Calculated properties

The (001) surface of orthorhombic ScPtAl (space group Pnma, #62) was studied in r2SCAN meta-GGA, where its E_vac − E_F equals 3.59 eV. tetragonal BaSr4Cu2N4 (space group P4/ncc, #130) was studied in r2SCAN meta-GGA, where its elastic constant C11 equals 85.8 GPa, its elastic constant C12 equals 42.6 GPa, its elastic constant C13 equals 33.5 GPa, its elastic constant C33 equals 116 GPa, its elastic constant C44 equals 21.8 GPa and its elastic constant C66 equals 30.0 GPa. trigonal LaScNi2P2 (space group P-3m1, #164) was studied in r2SCAN meta-GGA, where its n(La 5d) per atom summed over filled states equals 2.2, its n(La 4f) per atom summed over filled states equals 0.2, its occupied La 4f band center relative to the Fermi level equals -2.05 eV, its n(Sc 3d) per atom summed over filled states equals 1.9, its occupied Sc 3d band center relative to the Fermi level equals -2.76 eV and its n(Ni 3d) per atom summed over filled states equals 8.9. Within HSE06 hybrid DFT, KV2SbO8 (space group Pnma) is found to have a calculated energy gap of 4.57 eV. tetragonal TiMo5Al2 (space group P-4m2, #115) was studied in r2SCAN meta-GGA, where its calculated energy gap equals 0.00 eV. hexagonal Y5In3S (space group P6_3/mcm, #193) was studied in r2SCAN meta-GGA, where its relative change in magnetic moment per unit volumetric strain, (dM/M)/(dV/V) equals 2.35 and its bulk modulus under hydrostatic loading equals 62.5 GPa. trigonal Nb2CuCS2 (space group P3m1, #156) (under 7.5 GPa pressure) was studied in r2SCAN meta-GGA (remark: without LO-TO splitting), where its ω_max(Γ) equals 650 1/cm. Within G0W0 with spin-orbit coupling, AlTe (space group R-3m) is found to have a calculated energy gap of 1.65 eV. Zr5Co4Pt (space group P4/mmm) was studied in r2SCAN meta-GGA, where its largest on-site spin moment (sphere-integrated) equals 1.61 Bohr magnetons. NaMn3(CO3)4 (space group R32) was studied in r²SCAN+U, where its magnetisation μ_0M equals 0.76 T and its P(E_F) equals 100 %. triclinic YMnW2O8 (space group P-1, #2) was studied in r²SCAN+U, where its m_e* (DOS) equals 6.3 m_e, its effective density of states in the conduction band at room temperature equals 4e+20 per cm³, its energy of the next same-spin conduction band above the lowest conduction band equals 0.03 eV, its hole eff. mass equals 9.3 m_e, its density of states effective mass of holes equals 6.1 m_e and its N_v at room temperature equals 3.8e+20 per cm³. The (100) surface of orthorhombic CsHO (space group Pnma, #62) (4.4 Å slab) was studied in HSE06 hybrid DFT, where its z_max − z_min of the slab's atomic positions equals 4.148 Å and its shortest nearest-neighbor distance equals 0.958 Å. hexagonal TiCoAl (space group P6_3/mmc, #194) was studied in r2SCAN meta-GGA, where its ratio of absorption cross-section to particle volume for a small sphere suspended in water at wavelengths of 400 to 700 nm equals 10 μm²/μm³ and its ratio of absorption cross-section to particle volume for a small sphere suspended in water at wavelengths of 700 to 1350 nm equals 3.3 μm²/μm³. Within r²SCAN+U shifted to the HSE06 gap, trigonal NaCuNiF6 (space group P-31c, #163) is found to have a long-wavelength limit of the optical refractive index n_∞ of 1.63, a high-frequency relative permittivity of 2.64, a n(589 nm) of 1.73, an optical birefringence (λ → ∞) of 0.095, a birefringence (λ = 589 nm) of 0.169 and a direct absorption onset at α = 1 μm⁻¹ of 2.62 eV. orthorhombic WMoIrCu (space group Pmmm, #47) was studied in r2SCAN meta-GGA, where its softest optical mode frequency at q = 0 (negative if unstable) equals 118.7 1/cm. Within r2SCAN meta-GGA, NaSr3TaO6 (space group R-3c) (at 600 K) is found to have a lattice thermal conductivity κ_L of 2.2 W m⁻¹ K⁻¹, a κ_lat without phonon-isotope scattering of 2.2 W m⁻¹ K⁻¹, a lattice thermal conductivity at a grain size of 100 nm of 1.9 W m⁻¹ K⁻¹, a lattice contribution to the thermal diffusivity of 0.83 mm²/s, an isochoric heat capacity per unit volume of 2.70 MJ/(m³ K) and an anharmonic phonon line width in % of frequency (heat-capacity-weighted average) of 5.7. Within r²SCAN+rVV10, C2/c Y2MoO6(110) covered by Fm-3m Pd(111) is found to have a shortest film–substrate distance of 2.10 Å and an interfacial dipole shift of -0.46 eV. Within r²SCAN with HSE06 band edges, a nitrogen substitutional on oxygen in monoclinic Nb2P4O15 (space group P2_1, #4) (2a site at (0.48, 0.77, 0.72)) is found to have an unpaired-electron count n_unp at a net charge of +2 of 1, an unpaired-electron count n_unp at a net charge of +1 of 0.00 and an unpaired-electron count n_unp at a net charge of -1 of 0.00. cubic CuV4S8 (space group F-43m, #216) was studied in r2SCAN meta-GGA, where its Cu 3d contribution to N(E_F) in states per eV per Cu atom equals 1.08, its V 3d contribution to N(E_F) in states per eV per V atom equals 1.04 and its S 3p contribution to N(E_F) in states per eV per S atom equals 0.39. Within HSE06 hybrid DFT, monoclinic HfTaSi2O7 (space group C2, #5) is found to have a calculated energy gap of 0.00 eV. Within r²SCAN+rVV10, monoclinic C8H12CdN10O2 (space group Cc, #9) is found to have a formation energy from the elements of -0.17 eV per atom. Within HSE06 hybrid DFT, a native oxygen interstitial in melt-quenched amorphous ZrO2 (remark: this method failed its lab check; a learned potential made the glass) is found to have a CTL standard deviation across sites, (+1/0), relative to E_VBM of 0.27 eV, a CTL standard deviation across sites, (0/-1), relative to E_VBM of 0.37 eV, a CTL standard deviation across sites, (-1/-2), relative to E_VBM of 0.19 eV and a CTL standard deviation across sites, (0/-2), relative to E_VBM of 0.26 eV. TiAg (space group Pm-3m) (on the lattice of TiCo) was studied in PET-OMat-S (machine-learned potential), where its elastic modulus C11 equals 320.1 GPa, its elastic modulus C12 equals 371.8 GPa and its elastic modulus C44 equals 141.0 GPa. Within r²SCAN+rVV10, orthorhombic BaCrTe3 (space group Pbcm, #57) is found to have a Ba 5d contribution to N(E_F) in states per eV per Ba atom of 0.048, a Cr 3d contribution to N(E_F) in states per eV per Cr atom of 0.18, a Te 5s contribution to N(E_F) in states per eV per Te atom of 0.009 and a Te 5p contribution to N(E_F) in states per eV per Te atom of 0.22.